Calculated properties

Q: What does r2SCAN+rVV10 give for BaAgAuSiTe4 [C2]?
A: The Vzz at the Si nucleus is -0.78 ×10²¹ V/m².

Task: estimate the r2SCAN+DMFT at 600 K with U = 8 eV result for orthorhombic ScVO3 [Pnma] (u: 8.0, double counting: following, bands: r2scan, kelvin: 600).
Answer: magnetic-ion contribution to the states at the poorer edge of the DMFT gap (0 if there is no gap or a wide band sets it) 84 %

Q: What does r2SCAN give for tetragonal Au15AgSn4 [P4/mmm]?
A: The ΔHf is 0.02 eV per atom.

Task: estimate the r2SCAN result for tetragonal YAgCdF6 [P4_2nm].
Answer: closest Y–F contact distance 2.17 Å, closest Cd–F contact distance 2.21 Å and closest Ag–F contact distance 2.38 Å

Task: estimate the r2SCAN+U result for CeOCl [P4/nmm] (at 600 K).
Answer: phonon frequency below which 50% of the heat is carried for a grain size of 100 nm 90 cm^-1 and phonon frequency below which 90% of the heat is carried for a grain size of 100 nm 370 cm^-1

Task: estimate the r2SCAN result for rhombohedral NaCd2Zn2P3 [R-3m] (temp. 300 K).
Answer: κ-weighted median phonon group velocity for transport along the least conductive direction 1.7 km/s and median τ of heat-carrying phonons along the direction of lowest κ 45 ps

Q: What does r2SCAN give for monoclinic SrAuScSe3 [C2/m]?
A: The Au 5d orbital occupancy per atom is 9.7, the occupied Au 5d band centre relative to the VBM is -4.20 eV, the Sc 3d orbital occupancy per atom is 1.6, the Se 4p orbital occupancy per atom is 5.0 and the occupied Se 4p band centre relative to the VBM is -3.30 eV.

Task: estimate the r2SCAN+rVV10 result for the (31-3) surface of CdZnTe2 [Cm] (ending in CdZnTe2 over CdZnTe2).
Answer: surface energy γ̄ (mean of top and bottom surfaces) 0.35 J m⁻² and average tensile surface stress (τ11 + τ22)/2 0.2 N/m

Q: What does r2SCAN+U shifted to the HSE06 gap give for tetragonal Mg30CoNbO32 [P4/mmm]?
A: The theoretical excess of the optical onset over the energy gap is 0.10 eV, the lowest photon energy with direct absorption coefficient α_dir ≥ 10 μm⁻¹ is 6.49 eV, the α_dir(589 nm) is 0.00 per μm and the limiting efficiency of a 0.5-micrometre-thick solar cell based on the direct absorption spectrum is 4.6 %.

Task: estimate the r2SCAN+rVV10 result for Rb2AgCdBr5 [Cmc21].
Answer: maximum phonon frequency 180 cm^-1, average phonon frequency 87 cm^-1, Debye temperature θD from the average phonon frequency 166 K, maximum phonon gap 0 cm^-1, vibrational zero-point energy 16.1 meV atom⁻¹ and cv at 298 K 0.279 J/(g K)

Q: What does r2SCAN give for ZrNb3Mn8 [Cm]?
A: The Zr 4d orbital occupancy per atom is 3.2, the normalized first moment of the occupied Zr 4d projected density of states about EF is -2.00 eV, the Nb 4d orbital occupancy per atom is 4.4, the normalized first moment of the occupied Nb 4d projected density of states about EF is -1.87 eV, the Mn 3d orbital occupancy per atom is 5.7 and the normalized first moment of the occupied Mn 3d projected density of states about EF is -2.81 eV.

Q: What does r2SCAN give for Zr8Fe2Zn [C2/m]?
A: The Zr 4d partial density of states at the Fermi level per eV per Zr atom is 0.80, the Fe 3d partial density of states at the Fermi level per eV per Fe atom is 0.61 and the Zn 3d partial density of states at the Fermi level per eV per Zn atom is 0.016.

Q: What does r2SCAN give for monoclinic Au4InSb [P2/c]?
A: The ρλ figure of merit along the worst transport axis is 18.3 ×10⁻¹⁶ Ω m².

Task: estimate the HSE06 result for brownmillerite Sr2In2O5.
Answer: theoretical direct band gap 2.36 eV, theoretical band-gap energy (incl. SOC) 2.35 eV, crystallographic density Dx 5.75 g cm⁻³ and energy above the convex hull of competing phases 28 meV atom⁻¹

Q: What does r2SCAN+rVV10 give for trigonal LiTlSnBr6 [P-31c]?
A: The V/N is 32.3 A^3/atom.

Task: estimate the PET-OMat-S+D3(BJ) (machine-learned potential) result for monoclinic KLiMgTe2 [Cm].
Answer: V/N 30.2 A^3/atom